We ran LDA on Cd3HgZn2Se6 in Cm (remark: doubtful: it includes the strain energy of another functional's geometry) and found that its energy of mixing ΔE_mix (reference states: Hg₂ZnSe₃ and Cd₂ZnSe₃, both in space group P3m1) is 1.045 meV/atom.